Simulation summary

Compound & Space group & Case & Method & Remark & Result \\
\hline
CsAgCl$_{2}$ & Cmcm & holes in the valence band & HSE06 + SOC & - & largest ratio of power factor to scattering time at 300 K 21 ×10¹⁰ W/(m K² s); largest ratio of power factor to scattering time at 600 K 40 ×10¹⁰ W/(m K² s); largest ratio of power factor to scattering time at 900 K 54 ×10¹⁰ W/(m K² s) \\
cubic rubidium lead trichloride & - & holes in the valence band & HSE06 + SOC & - & largest ratio of power factor to scattering time at 300 K 1.6 ×10¹⁰ W/(m K² s); largest ratio of power factor to scattering time at 600 K 4.4 ×10¹⁰ W/(m K² s); largest ratio of power factor to scattering time at 900 K 8.1 ×10¹⁰ W/(m K² s) \\
barium diselenide (BaSe$_{2}$) & C2/c & holes in the valence band & r²SCAN + SOC & The undoped crystal's own electrons and holes change the coefficient by 10 μV/K or more up to 10¹⁹ per cm³ at 900 K, and the second set's often at heavier doping and lower temperature too. Those values, of which some even have their sign reversed, hang on the gap, and on giving electrons and holes the same relaxation time. r2SCAN usually makes a gap too narrow. HSE06 gives these bands a gap of 1.58 eV & largest ratio of power factor to scattering time at 900 K 34 ×10¹⁰ W/(m K² s) \\
molybdenum dinitride (MoN$_{2}$) & P$\bar{6}$m2 & holes in the valence band & HSE06 + SOC & - & (S²σ/τ)_max at T = 300 K subject to abs(S) ≥ 100 μV/K 2.7 ×10¹⁰ W/(m K² s); (S²σ/τ)_max at T = 600 K subject to abs(S) ≥ 100 μV/K 12 ×10¹⁰ W/(m K² s); (S²σ/τ)_max at T = 900 K subject to abs(S) ≥ 100 μV/K 24 ×10¹⁰ W/(m K² s) \\
MoSi2-type OsAl$_{2}$ & - & electron transport & r²SCAN + SOC & The undoped crystal's own electrons and holes change the coefficient by 10 μV/K or more up to 10¹⁹ per cm³ at 600 K and up to 10²⁰ at 900 K, and the second set's often at heavier doping and lower temperature too. Those values, of which some even have their sign reversed, hang on the gap, and on giving electrons and holes the same relaxation time. HSE06 gives these bands a gap of 1.05 eV & (S²σ/τ)_max at T = 300 K subject to abs(S) ≥ 100 μV/K 18 ×10¹⁰ W/(m K² s) \\
SrPtGeO5 & C2/c & holes & HSE06 + SOC & - & largest ratio of power factor to scattering time at 300 K 27 ×10¹⁰ W/(m K² s); largest ratio of power factor to scattering time at 600 K 40 ×10¹⁰ W/(m K² s); largest ratio of power factor to scattering time at 900 K 48 ×10¹⁰ W/(m K² s) \\
KMgBi & P4/nmm & holes & r²SCAN + SOC & The undoped crystal's own electrons and holes change the coefficient by 10 μV/K or more up to 10¹⁸ per cm³ at 600 K and up to 10¹⁹ at 900 K, and the second set's often at heavier doping and lower temperature too. Those values, of which some even have their sign reversed, hang on the gap, and on giving electrons and holes the same relaxation time. r2SCAN usually makes a gap too narrow. HSE06 gives these bands a gap of 0.46 eV & (S²σ/τ)_max at T = 900 K subject to abs(S) ≥ 100 μV/K 18 ×10¹⁰ W/(m K² s) \\
NaZnP & P4/nmm & electrons & HSE06 + SOC & - & (S²σ/τ)_max at T = 300 K subject to abs(S) ≥ 100 μV/K 5.4 ×10¹⁰ W/(m K² s); (S²σ/τ)_max at T = 600 K subject to abs(S) ≥ 100 μV/K 18 ×10¹⁰ W/(m K² s) \\
Ba$_{3}$Hf$_{2}$O$_{5}$S$_{2}$ & I4/mmm & electron transport & HSE06 + SOC & - & (S²σ/τ)_max at T = 600 K subject to abs(S) ≥ 100 μV/K 21 ×10¹⁰ W/(m K² s) \\
Cu$_{2}$HfSe$_{3}$ & C2/m & electron transport & HSE06 + SOC & - & largest ratio of power factor to scattering time at 300 K 6.9 ×10¹⁰ W/(m K² s); largest ratio of power factor to scattering time at 600 K 18 ×10¹⁰ W/(m K² s); largest ratio of power factor to scattering time at 900 K 27 ×10¹⁰ W/(m K² s) \\
LiSr$_{2}$NH$_{2}$ & Pnma & electron transport & r²SCAN + SOC & - & largest ratio of power factor to scattering time at 300 K 11 ×10¹⁰ W/(m K² s); largest ratio of power factor to scattering time at 600 K 32 ×10¹⁰ W/(m K² s); largest ratio of power factor to scattering time at 900 K 44 ×10¹⁰ W/(m K² s) \\
Ba$_{3}$Si$_{2}$B$_{6}$O$_{16}$ & P$\bar{1}$ & electron transport & HSE06 + SOC & - & largest ratio of power factor to scattering time at 300 K 3.1 ×10¹⁰ W/(m K² s); largest ratio of power factor to scattering time at 600 K 7.4 ×10¹⁰ W/(m K² s); largest ratio of power factor to scattering time at 900 K 11 ×10¹⁰ W/(m K² s) \\
cadmium oxide (CdO) & P3m1 & electron transport & HSE06 + SOC & - & largest ratio of power factor to scattering time at 300 K 1.6 ×10¹⁰ W/(m K² s); largest ratio of power factor to scattering time at 600 K 4.4 ×10¹⁰ W/(m K² s); largest ratio of power factor to scattering time at 900 K 8.0 ×10¹⁰ W/(m K² s) \\
PtSnO$_{4}$ & I4$_{1}$md & electron transport & r²SCAN + SOC & The undoped crystal's own electrons and holes change the coefficient by 10 μV/K or more up to 10¹⁸ per cm³ at 900 K, and the second set's often at heavier doping and lower temperature too. Those values hang on the gap, and on giving electrons and holes the same relaxation time. r2SCAN usually makes a gap too narrow. HSE06 gives these bands a gap of 2.63 eV & (S²σ/τ)_max at T = 300 K subject to abs(S) ≥ 100 μV/K 5.7 ×10¹⁰ W/(m K² s) \\
CsCu2Sc3Te6 & C2/m & electrons & r²SCAN + SOC & The undoped crystal's own electrons and holes change the coefficient by 10 μV/K or more up to 10¹⁹ per cm³ at 300 K, up to 10²⁰ at 600 K and up to 10²⁰ at 900 K, and the second set's often at heavier doping and lower temperature too. Those values, of which some even have their sign reversed, hang on the gap, and on giving electrons and holes the same relaxation time. r2SCAN usually makes a gap too narrow. HSE06 gives these bands a gap of 0.47 eV & largest ratio of power factor to scattering time at 300 K 13 ×10¹⁰ W/(m K² s); largest ratio of power factor to scattering time at 600 K 29 ×10¹⁰ W/(m K² s); largest ratio of power factor to scattering time at 900 K 39 ×10¹⁰ W/(m K² s) \\
Ba$_{3}$Hf$_{2}$TiO$_{9}$ & P$\bar{3}$m1 & holes in the valence band & HSE06 + SOC & - & largest ratio of power factor to scattering time at 300 K 36 ×10¹⁰ W/(m K² s); largest ratio of power factor to scattering time at 600 K 61 ×10¹⁰ W/(m K² s); largest ratio of power factor to scattering time at 900 K 76 ×10¹⁰ W/(m K² s) \\
Na2AgSb & Cmcm & holes & r²SCAN + SOC & The undoped crystal's own electrons and holes change the coefficient by 10 μV/K or more up to 10¹⁸ per cm³ at 900 K, and the second set's often at heavier doping and lower temperature too. Those values hang on the gap, and on giving electrons and holes the same relaxation time. r2SCAN usually makes a gap too narrow. HSE06 gives these bands a gap of 0.99 eV & (S²σ/τ)_max at T = 300 K subject to abs(S) ≥ 100 μV/K 9.1 ×10¹⁰ W/(m K² s) \\
ZrTeO$_{5}$ & C2/c & electron transport & HSE06 + SOC & - & largest ratio of power factor to scattering time at 300 K 3.6 ×10¹⁰ W/(m K² s); largest ratio of power factor to scattering time at 600 K 10 ×10¹⁰ W/(m K² s); largest ratio of power factor to scattering time at 900 K 21 ×10¹⁰ W/(m K² s) \\
BaGeOF$_{4}$ & Pbcm & electron transport & r²SCAN + SOC & - & largest ratio of power factor to scattering time at 300 K 3.2 ×10¹⁰ W/(m K² s); largest ratio of power factor to scattering time at 600 K 8.8 ×10¹⁰ W/(m K² s); largest ratio of power factor to scattering time at 900 K 16 ×10¹⁰ W/(m K² s) \\
LaBiO$_{4}$ & C2/c & electron transport & HSE06 + SOC & - & largest ratio of power factor to scattering time at 300 K 2.7 ×10¹⁰ W/(m K² s); largest ratio of power factor to scattering time at 600 K 7.3 ×10¹⁰ W/(m K² s); largest ratio of power factor to scattering time at 900 K 13 ×10¹⁰ W/(m K² s) \\
SrBi2O4 & R-3m & holes & HSE06 + SOC & - & largest ratio of power factor to scattering time at 300 K 12 ×10¹⁰ W/(m K² s); largest ratio of power factor to scattering time at 600 K 29 ×10¹⁰ W/(m K² s); largest ratio of power factor to scattering time at 900 K 45 ×10¹⁰ W/(m K² s) \\
strontium tetraphosphate (Sr$_{3}$P$_{4}$O$_{13}$) & P$\bar{1}$ & electron transport & HSE06 + SOC & - & largest ratio of power factor to scattering time at 300 K 2.9 ×10¹⁰ W/(m K² s); largest ratio of power factor to scattering time at 600 K 8.1 ×10¹⁰ W/(m K² s); largest ratio of power factor to scattering time at 900 K 15 ×10¹⁰ W/(m K² s) \\
BaSrAuSb & F$\bar{4}$3m & holes in the valence band & HSE06 + SOC & - & (S²σ/τ)_max at T = 300 K subject to abs(S) ≥ 100 μV/K 21 ×10¹⁰ W/(m K² s) \\
Hf$_{2}$Ni$_{2}$AlSb & I$\bar{4}$2d & electron transport & HSE06 + SOC & - & largest ratio of power factor to scattering time at 300 K 12 ×10¹⁰ W/(m K² s); largest ratio of power factor to scattering time at 600 K 32 ×10¹⁰ W/(m K² s); largest ratio of power factor to scattering time at 900 K 55 ×10¹⁰ W/(m K² s) \\